DFT results

crystal	symmetry	functional	cell volume [Å³]	number of atoms in the cell
Cu$_2$ZnGeTe$_4$	I-4	PBEsol+U	424.7	16